Simulation summary

Ba4Ru3TaO12 (R-3m), 99Ru Mössbauer spectrum by r²SCAN => average isomer shift relative to Ru metal -0.36 mm/s
Ru2TaSc (Pmma), 99Ru Mössbauer resonance by r²SCAN => average isomer shift relative to Ru metal -0.06 mm/s
AlRu4Zr3 (R-3m), 99Ru Mössbauer resonance by r²SCAN => average isomer shift relative to Ru metal -0.19 mm/s
Zr5Ru4Ir (P4/mmm), 99Ru Mössbauer spectrum by r²SCAN => average isomer shift relative to Ru metal -0.06 mm/s